Q: What does r2SCAN+rVV10 shifted to the HSE06 gap give for Na2DyBiSe4 [P2/m]?
A: The RI at 589 nm (close to the ab-plane normal) is 2.84, the refractive index n at 7° from [100] (λ = 589 nm) is 3.14 and the refractive index for 589 nm light polarised parallel to the b-axis is 3.17.

Task: estimate the r2SCAN shifted to the HSE06 gap result for RbOsF6 [R-3m].
Answer: n(E ⊥ c) at 589 nm 1.58 and index of refraction for c-polarized light (589 nm) 1.60